First-principles data

Al1 Zr3 (space group P6̄m2, no. 187)
functional: PBEsol
conventional cell volume (Z = 1): 84.65 Å³

Ge2SeTe (space group P21/m)
functional: rev-vdW-DF2
conventional cell volume: 204.4 Å³
number of formula units Z: 2
volume per atom: 25.55 Å³